Compound & Space group & Method & Volume of the conventional unit cell [Å³] & Number of formula units Z \\
\hline
cubic CsNaMnF6 & #216 & GGA-PBEsol & 608.5 & 4 \\